Crystal	Functional	Remark	Result
Si0.53125Ge0.46875/Si0.40625Ge0.59375 on Si0.25Ge0.75(001)	HSE06 + spin-orbit coupling	-	barrier height for electrons going from Si0.53125Ge0.46875 to Si0.40625Ge0.59375 0.125 eV; barrier height for holes going from Si0.53125Ge0.46875 to Si0.40625Ge0.59375 -0.0727 eV; calculated energy gap of Si0.53125Ge0.46875 0.807 eV; calculated energy gap of Si0.40625Ge0.59375 0.860 eV
InAlAs (In fraction 0.625)/In0.1875Ga0.8125As0.1875Sb0.8125 interface, coherently strained to (001)-oriented InP	HSE06 + spin-orbit coupling	-	barrier height for electrons going from In0.625Al0.375As to In0.1875Ga0.8125As0.1875Sb0.8125 0.225 eV; barrier height for holes going from In0.625Al0.375As to In0.1875Ga0.8125As0.1875Sb0.8125 -0.935 eV; calculated energy gap of In0.625Al0.375As 1.15 eV; calculated energy gap of In0.1875Ga0.8125As0.1875Sb0.8125 0.438 eV
GaAs/In0.1875Ga0.8125As0.1875P0.8125 on GaAs(001)	HSE06 + spin-orbit coupling	-	barrier height for electrons going from GaAs to In0.1875Ga0.8125As0.1875P0.8125 0.274 eV; barrier height for holes going from GaAs to In0.1875Ga0.8125As0.1875P0.8125 0.288 eV; calculated energy gap of GaAs 1.304 eV; calculated energy gap of In0.1875Ga0.8125As0.1875P0.8125 1.866 eV
In0.25Ga0.75As0.4375P0.5625/In0.5Ga0.5As0.1875P0.8125 interface, coherently strained to (001)-oriented GaAs	HSE06 + spin-orbit coupling	-	barrier height for electrons going from In0.25Ga0.75As0.4375P0.5625 to In0.5Ga0.5As0.1875P0.8125 -0.000684 eV; barrier height for holes going from In0.25Ga0.75As0.4375P0.5625 to In0.5Ga0.5As0.1875P0.8125 0.0966 eV; calculated energy gap of In0.25Ga0.75As0.4375P0.5625 1.60 eV; calculated energy gap of In0.5Ga0.5As0.1875P0.8125 1.69 eV
Sr0.5Pb0.5SnO3/LaAl0.5Sc0.5O3 interface, coherently strained to (001)-oriented PrScO3	a dielectric-dependent hybrid + spin-orbit coupling	this method failed a lab check: barrier for electrons	barrier height for electrons going from Sr0.5Pb0.5SnO3 to LaAl0.5Sc0.5O3 2.415 eV
In0.25Al0.1875Ga0.5625As/In0.375Al0.4375Ga0.1875As0.75P0.25 interface, coherently strained to (001)-oriented GaAs	HSE06 + spin-orbit coupling	-	barrier height for electrons going from In0.25Al0.1875Ga0.5625As to In0.375Al0.4375Ga0.1875As0.75P0.25 0.220 eV; barrier height for holes going from In0.25Al0.1875Ga0.5625As to In0.375Al0.4375Ga0.1875As0.75P0.25 0.245 eV; calculated energy gap of In0.25Al0.1875Ga0.5625As 1.26 eV; calculated energy gap of In0.375Al0.4375Ga0.1875As0.75P0.25 1.73 eV
InGaAs (In fraction 0.5)/In0.1875Al0.8125As0.6875Sb0.3125 interface, coherently strained to (001)-oriented InP	HSE06 + spin-orbit coupling	-	barrier height for electrons going from In0.5Ga0.5As to In0.1875Al0.8125As0.6875Sb0.3125 0.915 eV; barrier height for holes going from In0.5Ga0.5As to In0.1875Al0.8125As0.6875Sb0.3125 0.0549 eV; calculated energy gap of In0.5Ga0.5As 0.652 eV; calculated energy gap of In0.1875Al0.8125As0.6875Sb0.3125 1.62 eV
In0.75Al0.1875Ga0.0625As/In0.1875Al0.8125As0.125Sb0.875 on In0.875Al0.125As(001)	HSE06 + spin-orbit coupling	-	barrier height for electrons going from In0.75Al0.1875Ga0.0625As to In0.1875Al0.8125As0.125Sb0.875 1.05 eV; barrier height for holes going from In0.75Al0.1875Ga0.0625As to In0.1875Al0.8125As0.125Sb0.875 -0.419 eV; calculated energy gap of In0.75Al0.1875Ga0.0625As 0.651 eV; calculated energy gap of In0.1875Al0.8125As0.125Sb0.875 1.28 eV
In0.0625Al0.5Ga0.4375N/GaN interface, coherently strained to (0001)-oriented GaN	HSE06 + spin-orbit coupling	-	barrier height for electrons going from In0.0625Al0.5Ga0.4375N to GaN -0.359 eV; calculated energy gap of In0.0625Al0.5Ga0.4375N 3.799 eV; calculated energy gap of GaN 3.223 eV
PbSn0.25Ti0.75O3/KTaO3 interface, coherently strained to (001)-oriented KTaO3	a dielectric-dependent hybrid + spin-orbit coupling	this method failed a lab check: barrier for electrons	barrier height for electrons going from PbSn0.25Ti0.75O3 to KTaO3 0.252 eV
K0.5Ag0.5TaO3/Ca0.5Pb0.5SnO3 interface, coherently strained to (001)-oriented Ca0.5Pb0.5SnO3	a dielectric-dependent hybrid + spin-orbit coupling	this method failed a lab check: barrier for electrons	barrier height for electrons going from K0.5Ag0.5TaO3 to Ca0.5Pb0.5SnO3 0.277 eV
Si0.90625Ge0.09375/Si0.5625Ge0.34375Sn0.09375 on Si(001)	HSE06 + spin-orbit coupling	-	barrier height for electrons going from Si0.90625Ge0.09375 to Si0.5625Ge0.34375Sn0.09375 0.0723 eV; barrier height for holes going from Si0.90625Ge0.09375 to Si0.5625Ge0.34375Sn0.09375 -0.569 eV; calculated energy gap of Si0.90625Ge0.09375 1.05 eV; calculated energy gap of Si0.5625Ge0.34375Sn0.09375 0.549 eV
β-(Al0.375Ga0.625)2O3/β-AlGaO3 interface, coherently strained to (010)-oriented β-AlGaO3	a dielectric-dependent hybrid + spin-orbit coupling	-	barrier height for electrons going from β-(Al0.375Ga0.625)2O3 to β-AlGaO3 0.339 eV; calculated energy gap of β-(Al0.375Ga0.625)2O3 6.045 eV; calculated energy gap of β-AlGaO3 6.405 eV
La0.5Y0.5ScO3/Ba0.5Ca0.5TiO3 interface, coherently strained to (001)-oriented La0.5Y0.5ScO3	a dielectric-dependent hybrid + spin-orbit coupling	this method failed a lab check: barrier for electrons	barrier height for electrons going from La0.5Y0.5ScO3 to Ba0.5Ca0.5TiO3 -2.752 eV
GaPSb (Sb fraction 0.3125)/AlGaAs (Al fraction 0.8125) interface, coherently strained to (001)-oriented GaP0.6875Sb0.3125	HSE06 + spin-orbit coupling	-	barrier height for electrons going from GaP0.6875Sb0.3125 to Al0.8125Ga0.1875As -0.138 eV; barrier height for holes going from GaP0.6875Sb0.3125 to Al0.8125Ga0.1875As 0.631 eV; calculated energy gap of GaP0.6875Sb0.3125 1.466 eV; calculated energy gap of Al0.8125Ga0.1875As 1.959 eV
Si/SiGe (Ge fraction 0.0625) interface, coherently strained to (001)-oriented Si0.75Ge0.25	HSE06 + spin-orbit coupling	-	barrier height for electrons going from Si to Si0.9375Ge0.0625 0.0465 eV; barrier height for holes going from Si to Si0.9375Ge0.0625 -0.0297 eV; calculated energy gap of Si 0.961 eV; calculated energy gap of Si0.9375Ge0.0625 0.978 eV
InAs/In0.625Ga0.375As0.8125Sb0.1875 interface, coherently strained to (001)-oriented In0.81Al0.19As	HSE06 + spin-orbit coupling	-	barrier height for electrons going from InAs to In0.625Ga0.375As0.8125Sb0.1875 0.119 eV; barrier height for holes going from InAs to In0.625Ga0.375As0.8125Sb0.1875 -0.134 eV; calculated energy gap of InAs 0.313 eV; calculated energy gap of In0.625Ga0.375As0.8125Sb0.1875 0.298 eV
In0.5625Al0.4375As0.9375Sb0.0625/In0.5625Al0.4375As0.8125Sb0.1875 interface, coherently strained to (001)-oriented InP	HSE06 + spin-orbit coupling	-	barrier height for electrons going from In0.5625Al0.4375As0.9375Sb0.0625 to In0.5625Al0.4375As0.8125Sb0.1875 0.0490 eV; barrier height for holes going from In0.5625Al0.4375As0.9375Sb0.0625 to In0.5625Al0.4375As0.8125Sb0.1875 -0.193 eV; calculated energy gap of In0.5625Al0.4375As0.9375Sb0.0625 1.17 eV; calculated energy gap of In0.5625Al0.4375As0.8125Sb0.1875 1.03 eV
GeSn (Sn fraction 0.125)/Si0.6875Ge0.21875Sn0.09375 interface, coherently strained to (001)-oriented Ge0.9Sn0.1	HSE06 + spin-orbit coupling	-	barrier height for electrons going from Ge0.875Sn0.125 to Si0.6875Ge0.21875Sn0.09375 -0.223 eV; barrier height for holes going from Ge0.875Sn0.125 to Si0.6875Ge0.21875Sn0.09375 0.391 eV; calculated energy gap of Ge0.875Sn0.125 0.280 eV; calculated energy gap of Si0.6875Ge0.21875Sn0.09375 0.448 eV
In0.5625Ga0.4375As/InP on GaAs0.5625Sb0.4375(001)	HSE06 + spin-orbit coupling	-	barrier height for electrons going from In0.5625Ga0.4375As to InP 0.317 eV; barrier height for holes going from In0.5625Ga0.4375As to InP 0.462 eV; calculated energy gap of In0.5625Ga0.4375As 0.615 eV; calculated energy gap of InP 1.394 eV
NaTa0.5Sb0.5O3/PbTiO3 interface, coherently strained to (001)-oriented LSAT	a dielectric-dependent hybrid + spin-orbit coupling	this method failed a lab check: barrier for electrons	barrier height for electrons going from NaTa0.5Sb0.5O3 to PbTiO3 -1.26 eV
GaAs/Hg0.125Zn0.125Mg0.75S interface, coherently strained to (110)-oriented GaAs	HSE06 + spin-orbit coupling	this method failed a lab check: barrier for electrons	barrier height for electrons going from GaAs to Hg0.125Zn0.125Mg0.75S 0.009 eV
In0.125Al0.6875Ga0.1875Sb/AlAsSb (Sb fraction 0.625) interface, coherently strained to (110)-oriented GaSb	HSE06 + spin-orbit coupling	-	barrier height for electrons going from In0.125Al0.6875Ga0.1875Sb to AlAs0.375Sb0.625 -0.133 eV; barrier height for holes going from In0.125Al0.6875Ga0.1875Sb to AlAs0.375Sb0.625 0.368 eV; calculated energy gap of In0.125Al0.6875Ga0.1875Sb 1.211 eV; calculated energy gap of AlAs0.375Sb0.625 1.447 eV
ZnS0.6875Se0.3125/Cd0.3125Mg0.6875S0.4375Se0.5625 on GaAs(001)	HSE06 + spin-orbit coupling	-	barrier height for electrons going from ZnS0.6875Se0.3125 to Cd0.3125Mg0.6875S0.4375Se0.5625 -0.157 eV; calculated energy gap of ZnS0.6875Se0.3125 2.679 eV; calculated energy gap of Cd0.3125Mg0.6875S0.4375Se0.5625 2.831 eV